[HISS] Sn3Si2Ge (space group Cm): unit-cell volume (12 atoms) = 323.7 Å³
[PBEsol] BeZn4S5 (space group R3m): unit cell volume (hexagonal axes, Z = 3) = 546.3 Å³
[SevenNet-0 (machine-learned potential)] Ni2CrCa5O8 (space group P4/mmm): volume of the unit cell (Z = 1) = 200.5 Å³, volume per atom = 12.53 Å³
[SevenNet-l3i5+D3(BJ) (machine-learned potential)] 1T-HfS2: cell volume V = 64.95 Å³, number of formula units Z = 1